Calculated properties

When Hf3Ir (I-42m) is calculated with a learned potential, harmonic, at constant volume, on a structure that the potential relaxed and DFT didn't, the harmonic heat capacity at 298 K by a learned potential is 97.6 J/(mol K).